compound; space group; theory; result
CoIr; Pnma; r²SCAN; "elastic tensor component C44 116 GPa; elastic tensor component C55 117 GPa; elastic tensor component C66 114 GPa"
Zn(OH)2; P212121; r²SCAN; "elastic tensor component C44 16.5 GPa; elastic tensor component C55 26.2 GPa; elastic tensor component C66 14.5 GPa"
MgPtAl₃; P2₁/m; r²SCAN; "elastic tensor component C44 59.1 GPa; elastic tensor component C55 40.4 GPa; elastic tensor component C66 50.2 GPa; elastic tensor component C15 -3.9 GPa; elastic tensor component C25 -8.2 GPa; elastic tensor component C35 18.8 GPa"
BaPtWO₆; P312; r²SCAN; "elastic tensor component C11 187 GPa; elastic tensor component C12 109 GPa; elastic tensor component C13 64.3 GPa; elastic tensor component C33 105 GPa; elastic tensor component C44 33.5 GPa; elastic tensor component C15 -13.0 GPa"
Pd4Pt2Sn; C2/m; r²SCAN; elastic tensor component C46 4.8 GPa
YVSbO₆; Cc; r2SCAN+U; "elastic tensor component C11 300 GPa; elastic tensor component C12 134 GPa; elastic tensor component C13 105 GPa; elastic tensor component C22 306 GPa; elastic tensor component C23 105 GPa; elastic tensor component C33 189 GPa"
Y₂NiAs; Amm2; r²SCAN; "elastic tensor component C11 151 GPa; elastic tensor component C12 66.9 GPa; elastic tensor component C13 61.7 GPa; elastic tensor component C22 157 GPa; elastic tensor component C23 51.1 GPa; elastic tensor component C33 150 GPa"
CdZn₄S₅; P3m1; r²SCAN; "elastic tensor component C11 112 GPa; elastic tensor component C12 54.5 GPa; elastic tensor component C13 45.5 GPa; elastic tensor component C33 144 GPa; elastic tensor component C44 24.1 GPa; elastic tensor component C14 -0.1 GPa"
Mg2Te3O8; C2/c; r²SCAN; "elastic tensor component C11 97.1 GPa; elastic tensor component C12 22.1 GPa; elastic tensor component C13 30.8 GPa; elastic tensor component C22 110 GPa; elastic tensor component C23 14.9 GPa; elastic tensor component C33 110 GPa"
RbGaS₂; C2/c; r2SCAN+rVV10; "elastic tensor component C44 14.7 GPa; elastic tensor component C55 14.6 GPa; elastic tensor component C66 32.2 GPa; elastic tensor component C15 0.0 GPa; elastic tensor component C25 0.0 GPa; elastic tensor component C35 0.0 GPa"
SrLaPd; Cmcm; r2SCAN+rVV10; "elastic tensor component C11 62.5 GPa; elastic tensor component C12 15.8 GPa; elastic tensor component C13 32.1 GPa; elastic tensor component C22 34.7 GPa; elastic tensor component C23 23.8 GPa; elastic tensor component C33 43.8 GPa"
Ca2Ag6In; P-3m1; r²SCAN; "elastic tensor component C11 84.5 GPa; elastic tensor component C12 47.6 GPa; elastic tensor component C13 63.7 GPa; elastic tensor component C33 79.5 GPa; elastic tensor component C44 5.9 GPa; elastic tensor component C14 7.0 GPa"
Sr₃Pd₆Sn₂; Im3̄m; r²SCAN; "elastic tensor component C11 94.9 GPa; elastic tensor component C12 50.0 GPa; elastic tensor component C44 36.8 GPa"
Y6P5S; C2/m; r²SCAN; "elastic tensor component C11 175 GPa; elastic tensor component C12 43.8 GPa; elastic tensor component C13 56.7 GPa; elastic tensor component C22 176 GPa; elastic tensor component C23 56.9 GPa; elastic tensor component C33 162 GPa"
CaIn₂TiO₆; R3; r²SCAN; elastic tensor component C15 12.0 GPa
δ-aluminum hydroxide; -; r²SCAN; "elastic tensor component C11 200 GPa; elastic tensor component C12 51.2 GPa; elastic tensor component C13 23.1 GPa; elastic tensor component C22 234 GPa; elastic tensor component C23 24.6 GPa; elastic tensor component C33 269 GPa"
C₁₈H₃₂Cl₂CoN₁₂O₄; P1̄; r2SCAN+rVV10; "elastic tensor component C11 21.3 GPa; elastic tensor component C12 9.9 GPa; elastic tensor component C13 14.0 GPa; elastic tensor component C22 15.6 GPa; elastic tensor component C23 13.5 GPa; elastic tensor component C33 27.4 GPa"
CuAu6Al2; Fmmm; r²SCAN; "elastic tensor component C44 41.1 GPa; elastic tensor component C55 13.6 GPa; elastic tensor component C66 44.1 GPa"
C₄₀H₂₄CuN₆O₆; P1̄; r2SCAN+rVV10; "elastic tensor component C45 2.0 GPa; elastic tensor component C46 1.2 GPa; elastic tensor component C56 5.2 GPa"
Au2AlSn; P21/m; r²SCAN; "elastic tensor component C11 131 GPa; elastic tensor component C12 106 GPa; elastic tensor component C13 73.9 GPa; elastic tensor component C22 136 GPa; elastic tensor component C23 81.8 GPa; elastic tensor component C33 108 GPa"
Ag₂TeSeS₂; Cc; r²SCAN; "elastic tensor component C44 11.9 GPa; elastic tensor component C55 9.8 GPa; elastic tensor component C66 15.6 GPa; elastic tensor component C15 2.8 GPa; elastic tensor component C25 -5.9 GPa; elastic tensor component C35 -10.0 GPa"
LaYInAl; F-43m; r²SCAN; "elastic tensor component C11 72.6 GPa; elastic tensor component C12 49.1 GPa; elastic tensor component C44 52.3 GPa"
MgPt8; I4/mmm; r²SCAN; "elastic tensor component C11 375 GPa; elastic tensor component C12 155 GPa; elastic tensor component C13 201 GPa; elastic tensor component C33 327 GPa; elastic tensor component C44 107 GPa; elastic tensor component C66 66.6 GPa"
NaBa₄CuO₄(CO₃)₂; I4̄2m; r²SCAN; "elastic tensor component C11 147 GPa; elastic tensor component C12 49.5 GPa; elastic tensor component C13 40.3 GPa; elastic tensor component C33 139 GPa; elastic tensor component C44 19.9 GPa; elastic tensor component C66 52.1 GPa"
Ca3LaAs3; P213; r2SCAN+rVV10; "elastic tensor component C11 111 GPa; elastic tensor component C12 24.2 GPa; elastic tensor component C44 26.9 GPa"
AgBiCo₂F₈; Cmmm; r2SCAN+U; "elastic tensor component C11 149 GPa; elastic tensor component C12 27.6 GPa; elastic tensor component C13 44.4 GPa; elastic tensor component C22 180 GPa; elastic tensor component C23 76.1 GPa; elastic tensor component C33 109 GPa"
Y₄SnTe₃; I4/mmm; r2SCAN+rVV10; "elastic tensor component C11 169 GPa; elastic tensor component C12 16.0 GPa; elastic tensor component C13 16.3 GPa; elastic tensor component C33 150 GPa; elastic tensor component C44 22.5 GPa; elastic tensor component C66 23.5 GPa"
Ba₆Nb₅S₁₇; P1; r2SCAN+rVV10; "elastic tensor component C24 -6.4 GPa; elastic tensor component C25 7.1 GPa; elastic tensor component C26 -6.5 GPa; elastic tensor component C34 -3.4 GPa; elastic tensor component C35 -4.1 GPa; elastic tensor component C36 7.2 GPa"
YBiO₄; C2/c; r²SCAN; elastic tensor component C46 0.0 GPa
NdRuSn3; Pm-3n; r²SCAN; "elastic tensor component C11 150 GPa; elastic tensor component C12 71.5 GPa; elastic tensor component C44 40.0 GPa"
Tl₂MoBr₆; I4/m; r2SCAN+U+rVV10; "elastic tensor component C11 42.6 GPa; elastic tensor component C12 8.6 GPa; elastic tensor component C13 15.9 GPa; elastic tensor component C33 32.7 GPa; elastic tensor component C44 5.8 GPa; elastic tensor component C66 3.7 GPa"
Ni₂PtSi₂; P4/mbm; r²SCAN; "elastic tensor component C11 343 GPa; elastic tensor component C12 167 GPa; elastic tensor component C13 176 GPa; elastic tensor component C33 222 GPa; elastic tensor component C44 50.9 GPa; elastic tensor component C66 95.9 GPa"